First-principles data

Er(OH)2Cl (No. 11), (001) surface, terminated by Cl over H, from the bulk band edges by HSE06 (remark: 4f levels left out) => VBM depth below vacuum 8.31 eV
Ba3In2O6 (I4/mmm), -2.4% biaxial strain in the (001) plane, other dimensions held by PET-OMat-S (machine-learned potential) => elastic strain energy 15.62 meV atom⁻¹, average in-plane stress (tensile positive) -6.137 GPa